With r²SCAN, we obtain for ordered Ga$_{0.6}$In$_{0.4}$P$_{0.8}$Sb$_{0.2}$ [Cm] (same cell size and shape as Ga$_3$In$_2$As$_4$Sb) an average nearest-neighbor distance of 2.494 Å and an average P-site bond length (4 nearest neighbors) of 2.529 Å.
Calculations on CsLuCl$_2$Br$_2$ [R3m] (at 0.5 gigapascals) with SevenNet-l3i5 (machine-learned potential) yield an atomic volume of 33.9 Å³ per atom.
With r2SCAN shifted to the HSE06 gap, we obtain for Ba$_3$SrTa$_2$O$_9$ [P6$_3$/m] an E$_{onset}$ (direct absorption, α = 1/μm) of 5.84 eV, a calculated blueshift of the absorption onset from the bandgap of 0.12 eV, an E$_{onset}$ (direct absorption, α = 10/μm) of 6.43 eV, a direct absorption coefficient at 589 nm of 0.00 per μm and a theoretical maximum power conversion efficiency of a 0.5 μm thick solar cell from direct absorption of 0.0 %.
Calculations on Ni3O4 [Cmmm] with HSE06 yield a largest magnitude of the magnetisation integrated over one Ni-centred atomic sphere of 1.69 Bohr magnetons.
With r²SCAN, we obtain for olivine-type Mg$_2$SiSe$_4$ a vibrational Helmholtz free energy at 50 K of 35 meV/atom, a vibrational Helmholtz free energy at 100 K of 32 meV/atom, a vibrational Helmholtz free energy at 200 K of 14 meV/atom, a vibrational Helmholtz free energy at 298 K of -15 meV/atom, a vibrational Helmholtz free energy at 600 K of -143 meV/atom and a vibrational Helmholtz free energy at 1000 K of -373 meV/atom.
With PBEsol, we obtain for Ca$_3$GeO [Imma] (uniaxial strain ∥ [100]: +2%, transverse dimensions constant) an E(ε) − E(0) of 3.237 meV/atom and a uniaxial stress (tension positive) of 2.485 GPa.
Calculations on Sc4HfZn5 [P4/mmm] with r²SCAN yield a calculated band gap with SOC of 0.00 eV.
Calculations on In$_4$GaP$_4$Bi [R3m] (same cell size and shape as In$_4$GaAs$_4$Bi) with r²SCAN yield a calculated energy band gap of 0.00 eV.
Calculations on ordered Hf$_{0.5}$Ti$_{0.5}$Pd$_2$ [C2/m] with r²SCAN yield an unscreened Drude plasma energy of 4.36 eV, a smallest principal Drude plasma energy ħω_p of 3.70 eV, an energy of the lowest-lying plasmon of 10.91 eV, an absorptance averaged over the solar spectrum in the opaque limit of 49 %, a fraction of daylight transmitted by a 10-nm-thick film of 26 % and a spectral width of the indefinite-permittivity range of 0.00 eV.
With PBEsol, we obtain for ScZrTaO$_6$ [P4$_2$nm] an effective mass of electrons of 1.39 m0.
Calculations on Rb$_5$AgPoO$_2$ [P4/mmm] with r2SCAN shifted to the HSE06 gap+SOC yield a calculated blueshift of the absorption onset from the bandgap of 0.19 eV, an E$_{onset}$ (direct absorption, α = 10/μm) of 2.91 eV, a direct absorption coefficient at 589 nm of 0.00 per μm and a theoretical maximum power conversion efficiency of a 0.5 μm thick solar cell from direct absorption of 13.9 %.
With r2SCAN+rVV10, we obtain for C$_{26}$H$_{22}$MnN$_{12}$ [P-1] an electric field gradient V$_{zz}$ at Mn of 1.41 ×10²¹ V/m², an electric field gradient asymmetry η at the manganese nucleus of 0.91, a magnitude of the Mn quadrupole coupling constant of 11.2 MHz and a max. NQR freq. (Mn) of 3.02 MHz.
Calculations on spinel Co$_3$Se$_4$ [Fd-3m] with r²SCAN yield a nearest-neighbour bond length d(Co–Se) of 2.37 Å.
With r²SCAN, we obtain for Sc$_5$O$_7$ [C2/m] a calculated density of 3.79 g/cm^3, a signed distance to the hull of all other phases (positive above) of 66 meV/atom, a cohesive energy per atom of 7.02 eV per atom and an electronic density of states at the Fermi level N(E$_F$) of 0.14 per eV per atom.
With r²SCAN, we obtain for Fe2Sc2O7 [Fd-3m] an average on-site plus induced spin moment μ$_s$ per Fe of 3.98 Bohr magnetons.
Calculations on CuAg$_3$In [P-1] with r²SCAN yield a mean Bader effective charge Q$_B$ of Cu of 0.00 e, a mean Bader effective charge Q$_B$ of Ag of -0.13 e and a mean Bader effective charge Q$_B$ of In of 0.38 e.
Calculations on cinnabar-type HgSe with r2SCAN+rVV10 yield a Hg RMS displacement per axis at 298 K of 0.152 Å and a Se RMS displacement per axis at 298 K of 0.122 Å.
With r²SCAN, we obtain for CsNbO$_3$ [P4mm] a lowest q = 0 optical phonon frequency ν$_{opt}$ (minus sign if imaginary) of 91.49 cm⁻¹, a directionally averaged lattice thermal conductivity κ$_L$ at 300 K of 3.818 W/m·K, a lattice thermal conductivity κ$_⊥$ (normal to c) at 300 K of 4.844 W/m·K, a c-axis phonon thermal conductivity κ$_{ph}$ at T = 300 K of 1.765 W/m·K and an average κ$_L$ at 300 K (isotopically pure) of 3.822 W/m·K.
Calculations on LaScNpO6 [P-31c] with r²SCAN yield a magnetization of 0.086 T.
Calculations on a-In-Si-Sn-Zn-O (cation ratio In:Si:Sn:Zn = 56:25:11:8) with r2SCAN+rVV10 (remark: a learned potential made the glass; this method failed its lab check; its conductivities tend to be low) yield a thermal conductivity (Allen-Feldman, 300 K) of 0.647 W/m·K and a coefficient of thermal diffusivity at 300 K of 0.277 mm²/s.
Calculations on Ba$_4$AgAu$_3$ [Pmm2] with r²SCAN (remark: metallic, and in good metals electrons carry most of the heat) yield a Pugh ratio (K/G) of 2.43, a speed of longitudinal sound waves of 2.50 km/s, a speed of sound (transverse waves) of 1.29 km/s, a v$_m$ of 1.44 km/s, a Debye temp. of 132 K and a minimum lattice thermal conductivity of 0.27 W/m·K.
With r2SCAN+rVV10, we obtain for ordered Cs$_{1.5}$Na$_{0.5}$AuAs [Pm] a VB1–VB2 splitting of 0.48 eV.
With r²SCAN, we obtain for Ra$_2$CaOsO$_6$ [Fm-3m] a n(Os 5d) per atom summed over filled states of 5.0, an occupied Os 5d band centre relative to E$_F$ of -5.29 eV, a n(O 2p) per atom summed over filled states of 5.1 and an occupied O 2p band centre relative to E$_F$ of -3.42 eV.
With r²SCAN, we obtain for Ba3PuNb2O9 [P-3m1] a nearest-neighbour bond length d(Nb–O) of 1.98 Å, a nearest-neighbour bond length d(Pu–O) of 2.28 Å and a nearest-neighbour bond length d(Ba–O) of 2.92 Å.